Simulation summary

Formula; Space group; Case; Theory; Density of states within about 0.4 eV of the Fermi level [states/eV per atom]
Hf8CN4; R-3m; As substituting for N (site 2 of 2), 1 in 8; DFT (PBEsol); 0.433